At the HSE06 level, CsCuCl3 in C2/m shows a calculated min. direct gap of 2.46 eV. When CsCuCl3 (hexagonal, P6122) is measured, the optical gap is 2.2 eV (film, 298 K, direct, UV-Vis Tauc plot).

According to r2SCAN, Cs10CaSn12 in I-43m has a calculated min. direct gap of 1.32 eV and a calculated SOC-corrected band gap of 1.22 eV.

At the HSE06 level, ZrBr2Cl2 in P2/c shows a calculated min. direct gap of 4.21 eV and a calculated SOC-corrected band gap of 4.00 eV.

According to HSE06, SiSeS in P21/c has a calculated min. direct gap of 3.72 eV.

According to HSE06, K2Th(AsO4)2 in P21/c has a calculated min. direct gap of 6.20 eV, a calculated SOC-corrected band gap of 6.13 eV and a calculated SOC-corrected minimum direct gap of 6.13 eV.

At the HSE06 level, PbLuAuS3 in Cmcm shows a calculated min. direct gap of 2.12 eV, a calculated SOC-corrected band gap of 1.51 eV and a calculated SOC-corrected minimum direct gap of 1.87 eV.

According to HSE06, BaCaN4 in C2 has a calculated min. direct gap of 0.83 eV.

According to HSE06, CaBeTeO5 in C2/c has a calculated min. direct gap of 4.58 eV, a calculated SOC-corrected band gap of 4.59 eV and a calculated SOC-corrected minimum direct gap of 4.59 eV.

At the HSE06 level, high-temperature hexagonal barium aluminate shows a calculated min. direct gap of 5.81 eV. As measured, BaAl2O4 (P63) has a band gap of 5.8 eV (approximate).

According to GW (G0W0 from r²SCAN), lithium monoarsenide (LiAs) in P21/c has a calculated min. direct gap of 1.43 eV, a spectral weight of the quasiparticle peak at the VBM of 0.75, a CBM quasiparticle weight Z of 0.76, a calculated SOC-corrected band gap of 1.19 eV and a calculated SOC-corrected minimum direct gap of 1.43 eV.

According to HSE06, C14H9CuN6S in P-1 has a calculated min. direct gap of 1.62 eV and a calculated SOC-corrected band gap of 1.62 eV.

At the HSE06 level, NaZn2InTe4 in I-42m shows a calculated min. direct gap of 1.84 eV, a calculated SOC-corrected band gap of 1.54 eV, a crystal density of 4.86 g/cm^3 and a signed distance to the hull of all other phases (positive above) of 42 meV atom⁻¹.